Computed values

Compound, Symmetry, Theory, Remark, Total magnetic moment per formula unit [μB]
CuGa2Si2N5, Cmc21, r2SCAN meta-GGA, -, 0.00
Ba₂LuBiO₆, "Fm3̄m, no. 225", HSE06 hybrid DFT, -, 0.00
CoNiCu₃, "R3̄m, no. 166", r2SCAN meta-GGA, the magnetic order is undecided, 0.00
matlockite-type dysprosium oxychloride, -, r2SCAN meta-GGA, 4f moments left out, 0.00